Computed values

MgMnSc4S8 [R3m], at 300 K; DFT-r2SCAN; phonon thermal conductivity along the a axis 4.8 W/m-K; lattice thermal conductivity along the b axis 4.8 W/m-K; phonon thermal conductivity parallel to c 4.1 W/m-K
MgThN2 [Pnma]; DFT-r2SCAN; convex hull distance ΔE_hull 0.0 meV per atom; cohesive energy of the solid 5.77 eV atom⁻¹; mass density 8.50 g/cc; ΔEf with SOC -1.461 eV atom⁻¹
Ca2(SO4)(OH)2 [C2/c]; DFT-r2SCAN; shear modulus μ 27.5 GPa; tensile modulus 71.5 GPa; transverse contraction ratio 0.30; mass density 2.53 g/cc; inverse volume compressibility 59.5 GPa; Ranganathan–Ostoja-Starzewski anisotropy index 0.47
ordered HgTe0.25S0.75 [Pmn21]; r2SCAN with spin–orbit coupling (remark: The undoped crystal's own electrons and holes change the coefficient by 10 μV/K or more up to 10¹⁹ per cm³ at 300 K, up to 10²⁰ at 600 K and up to 10²⁰ at 900 K, and the second set's often at heavier doping and lower temperature too. Those values, of which some even have their sign reversed, hang on the gap, and on giving electrons and holes the same relaxation time. r2SCAN usually makes a gap too narrow); Seebeck coefficient S (undoped, DOS scattering, 300 K) -78 μV/K; Seebeck coefficient S (undoped, DOS scattering, 600 K) -54 μV/K; Seebeck coefficient S (undoped, DOS scattering, 900 K) -45 μV/K
SnxTi1−xO2 (x = 0.381) [P42/mnm], random substitutional alloy; DFT-r2SCAN; formation enthalpy -2.74 eV atom⁻¹
Y2Zn5Ga [Cmcm]; DFT-r2SCAN; shear modulus μ 45.0 GPa; tensile modulus 115 GPa; transverse contraction ratio 0.27; mass density 6.45 g/cc; inverse volume compressibility 83.9 GPa; Ranganathan–Ostoja-Starzewski anisotropy index 0.55
Ti4O5 [I4/m]; PBEsol+DMFT; theoretical VBM–CBM gap 0.00 eV
CoIr4(101) [I4/m], Ir termination above Ir, Ir and Ir and, on the other side, Co termination above Ir; DFT-r2SCAN; average surface formation energy 2.91 J m-2; mean tensile surface stress τ (in-plane average) 1.9 N/m
NbVO5 [Pnma], O vacancy, site 4a at 0 0 0; r2SCAN with HSE06 band edges (remark: further charges may be stable; The perfect crystal gains by a distortion that a defect or a carrier set off in another calculation, so it is probably unstable at 0 K, and these numbers are for the undistorted form); double donor level (2+/+) above Ev 3.07 eV
Sc2FeCo5B2 [P4/mbm]; DFT-r2SCAN; formation enthalpy -0.41 eV atom⁻¹
InGaPBi [Cc]; DFT-HSE06; volume per atom 28.2 Å³ per atom
Hg2Cd2ZnSe5 [I-4m2]; DFT-HSE06; theoretical VBM–CBM gap 0.78 eV